r2SCAN meta-GGA gives Y2AsO (R-3m) an energy above hull of 279 meV/atom, a cohesive energy of 5.73 eV/atom, a states at Fermi level of 0.36 per eV per atom, an unenhanced Sommerfeld coefficient of 3.36 mJ/(mol K²) and a density of 5.90 g/cm³. r2SCAN+rVV10 predicts that TiMo2Se4S2 (P3m1) has an energy above hull of 70 meV/atom, a cohesive energy of 4.71 eV/atom, a states at Fermi level of 0.19 per eV per atom, an unenhanced Sommerfeld coefficient of 3.96 mJ/(mol K²) and a density of 5.51 g/cm³. r2SCAN+rVV10 predicts that K2LiVAs2 (Ibam) has an energy above hull of 0.0 meV/atom, a cohesive energy of 3.10 eV/atom, a states at Fermi level of 0.43 per eV per atom, an unenhanced Sommerfeld coefficient of 6.12 mJ/(mol K²) and a density of 3.23 g/cm³. r2SCAN+rVV10 predicts that HgGeS (Pmmn) has an energy above hull of 83 meV/atom, a cohesive energy of 2.74 eV/atom, a states at Fermi level of 0.05 per eV per atom, an unenhanced Sommerfeld coefficient of 0.36 mJ/(mol K²), a density of 7.11 g/cm³ and a formation energy with spin-orbit coupling of -0.101 eV/atom. r2SCAN meta-GGA predicts that ordered Hf0.75Ti0.25C (Pm-3m) has an energy above hull of 47 meV/atom, a cohesive energy of 7.79 eV/atom, a states at Fermi level of 0.12 per eV per atom, an unenhanced Sommerfeld coefficient of 0.56 mJ/(mol K²), a density of 10.95 g/cm³ and a formation energy with spin-orbit coupling of -1.015 eV/atom. r2SCAN meta-GGA predicts that Mg3AlSn2 (Cmmm) has an energy above hull of 147 meV/atom, a cohesive energy of 2.59 eV/atom, a states at Fermi level of 0.36 per eV per atom, an unenhanced Sommerfeld coefficient of 5.10 mJ/(mol K²), a density of 4.29 g/cm³ and a formation energy with spin-orbit coupling of -0.047 eV/atom. r2SCAN meta-GGA predicts that CrFe3 (Cmmm) has an energy above hull of 120 meV/atom, a cohesive energy of 4.25 eV/atom, a states at Fermi level of 0.61 per eV per atom, an unenhanced Sommerfeld coefficient of 5.72 mJ/(mol K²) and a density of 7.92 g/cm³. r2SCAN meta-GGA predicts that VAlB4 (P6/mmm) has an energy above hull of 39 meV/atom, a cohesive energy of 5.88 eV/atom, a states at Fermi level of 0.16 per eV per atom, an unenhanced Sommerfeld coefficient of 2.28 mJ/(mol K²) and a density of 4.11 g/cm³. r2SCAN meta-GGA gives ordered Hf0.5Ti0.5C (P4/mmm) an energy above hull of 66 meV/atom, a cohesive energy of 7.54 eV/atom, a states at Fermi level of 0.12 per eV per atom, an unenhanced Sommerfeld coefficient of 0.58 mJ/(mol K²), a density of 9.11 g/cm³ and a formation energy with spin-orbit coupling of -0.969 eV/atom. r2SCAN meta-GGA predicts that YSc2SnB (P4/mmm) has an energy above hull of 89 meV/atom, a cohesive energy of 4.96 eV/atom, a states at Fermi level of 0.22 per eV per atom, an unenhanced Sommerfeld coefficient of 2.55 mJ/(mol K²), a density of 4.68 g/cm³ and a formation energy with spin-orbit coupling of -0.639 eV/atom. r2SCAN meta-GGA predicts that HfMn2Pt5 (I4/mmm) has an energy above hull of 36 meV/atom, a cohesive energy of 6.07 eV/atom, a states at Fermi level of 0.30 per eV per atom, an unenhanced Sommerfeld coefficient of 5.60 mJ/(mol K²), a density of 17.02 g/cm³ and a formation energy with spin-orbit coupling of -0.894 eV/atom. r2SCAN meta-GGA gives CoNiPd6 (P4/mmm) an energy above hull of 41 meV/atom, a cohesive energy of 4.23 eV/atom, a states at Fermi level of 1.14 per eV per atom, an unenhanced Sommerfeld coefficient of 21.60 mJ/(mol K²) and a density of 11.11 g/cm³. r2SCAN meta-GGA predicts that FeCo3Pt4 (Pmma) has an energy above hull of 14 meV/atom, a cohesive energy of 5.40 eV/atom, a states at Fermi level of 0.44 per eV per atom, an unenhanced Sommerfeld coefficient of 8.32 mJ/(mol K²), a density of 15.57 g/cm³ and a formation energy with spin-orbit coupling of -0.193 eV/atom. r2SCAN meta-GGA predicts that CeMgSn2 (I-42m) has an energy above hull of 8 meV/atom, a cohesive energy of 3.62 eV/atom, a states at Fermi level of 0.23 per eV per atom, an unenhanced Sommerfeld coefficient of 2.20 mJ/(mol K²), a density of 6.25 g/cm³ and a formation energy with spin-orbit coupling of -0.555 eV/atom. r2SCAN meta-GGA predicts that Mg2Rh3Sn2 (R-3m) has an energy above hull of 65 meV/atom, a cohesive energy of 4.29 eV/atom, a states at Fermi level of 0.58 per eV per atom, an unenhanced Sommerfeld coefficient of 9.52 mJ/(mol K²), a density of 8.02 g/cm³ and a formation energy with spin-orbit coupling of -0.535 eV/atom. r2SCAN meta-GGA gives Ti2Ir3Sn2 (R3m) an energy above hull of 44 meV/atom, a cohesive energy of 5.98 eV/atom, a states at Fermi level of 0.73 per eV per atom, an unenhanced Sommerfeld coefficient of 11.97 mJ/(mol K²), a density of 12.44 g/cm³ and a formation energy with spin-orbit coupling of -0.640 eV/atom.